Simulation summary

## F-43m SiGe(110) on Fm-3m NaCl(110)
r2SCAN+rVV10 results
work of separation per unit area: 0.683 J/m²
shortest nearest-neighbor distance across the interface: 2.46 Å
interfacial dipole shift: 1.97 eV

## Sc₂Mn₃Si (P6₃/mmc)
r2SCAN with spin–orbit coupling results
spin magnetisation: 0.34 T

## AgIrS₂ (R3̄m)
PET-OMat-S (machine-learned potential) results
remark: without LO-TO splitting
top zone-centre optical mode: 398 cm^-1

## HfGeN₂O (Cc), (001) in-plane biaxial strain of -1.5%
TASK results
reciprocal of the direction-averaged inverse hole effective mass: 2.627 mₑ

## La4As2O3S6 (Iba2), (100) surface, ending in As (out of AsS) over S, S, S (out of AsS) and La, from the bulk band edges
HSE06 results
surface electron affinity: 2.71 eV

## TiNbTe4 (P2/m)
r2SCAN+rVV10 results
Ti 3d electron count per atom (filled states): 2.9
DOS-weighted average of E − EF over occupied Ti 3d states: -2.31 eV
Nb 4d electron count per atom (filled states): 4.3
DOS-weighted average of E − EF over occupied Nb 4d states: -2.75 eV
Te 5s electron count per atom (filled states): 1.8
DOS-weighted average of E − EF over occupied Te 5s states: -11.41 eV

## hafnium dioxide (HfO₂) (Pca2₁), F atom occupying an O lattice site paired with an Y atom occupying a Hf lattice site
HSE06 results
remark: shallow levels aren't counted
maximum stable charge: 1 e
most negative stable charge state: -2 e

## TaTiPd2 (P4mm)
HSE06 results
lowest Γ-point phonon frequency excluding acoustic modes (imaginary reported as negative): 130.1 cm^-1

## C₄H₉AsO₄S (Pc)
HSE06+D3 results
calculated Eg: 5.32 eV

## Sr₂Li₂CuAgO₄ (C2)
vdW-DF3-opt1 results
remark: doubtful: it includes the strain energy of another functional's geometry
energy relative to the composition-weighted average of SrLiCuO₂ and SrLiAgO₂ in their P4̄m2 forms: -14.58 meV atom⁻¹

## Ba3Mg2Au4In2 (P-3m1)
r2SCAN results
nearest-neighbour Mg–Au distance: 2.66 Å
nearest-neighbour Au–In distance: 2.76 Å
nearest-neighbour Ba–Au distance: 3.38 Å

## Ag₂MnCr₂S₆ (C2/m)
r2SCAN results
elastic stiffness constant C11: 114 GPa
elastic stiffness constant C12: 29.1 GPa
elastic stiffness constant C13: 38.0 GPa
elastic stiffness constant C22: 112 GPa
elastic stiffness constant C23: 27.6 GPa
elastic stiffness constant C33: 155 GPa

## Hf₂Ni₃CuAl₂ (P3m1)
SevenNet-0 (machine-learned potential) results
remark: without LO-TO splitting
top zone-centre optical mode: 304 cm^-1

## ScRu3B2 (P6/mmm)
r2SCAN results
cell volume per atom: 12.5 Å^3/atom

## trizinc bis(orthophosphate) (Zn₃(PO₄)₂) (P2₁/c)
r2SCAN results
formation energy: -2.11 eV atom⁻¹
measured: Zn3(PO4)2 (phase not stated): formation enthalpy = -2892 kJ/mol (298 K)

## AgGaAl₄ (P2/c)
r2SCAN results
silver electric field gradient (Vzz): 2.42 ×10²¹ V/m²
(Vxx − Vyy)/Vzz at the Ag site: 0.62
gallium electric field gradient (Vzz): 0.75 ×10²¹ V/m²
(Vxx − Vyy)/Vzz at the Ga site: 0.93
magnitude of e²qQ/h at the Ga site: 3.08 MHz
highest Ga NQR frequency: 1.75 MHz